Computed values

* Cu$_{4}$Cd$_{4}$MnFe$_{3}$Sn$_{4}$O$_{20}$ (#25): r²SCAN+U unit cell volume 460.1 Å³, number of formula units Z 1
* NbPt$_{2}$ (#69): DFT-r2SCAN unit cell volume 194.8 Å³, number of atoms in the cell 12
* Na$_{2}$CdSnS$_{4}$ (#82): DFT-r2SCAN unit cell volume (Z = 2) 427.5 Å³, volume per atom 26.72 Å³
* CaTiS$_{3}$ (#140): DFT-HSE06 unit cell volume 400.0 Å³, number of atoms in the cell 20, volume per atom 20.00 Å³
* ThMnNi$_{4}$ (#186): DFT-r2SCAN unit cell volume (Z = 2) 172.0 Å³
* BaIn2Ir4Sn4 (I-42m): DFT-r2SCAN unit cell volume (Z = 2) 489.2 Å³
* In$_{3}$MoO$_{6}$ (#1): r²SCAN+U unit cell volume (10 atoms) 131.3 Å³, volume per atom 13.13 Å³
* TiS$_{2}$ (#186): r²SCAN+rVV10 unit cell volume (Z = 2) 117.7 Å³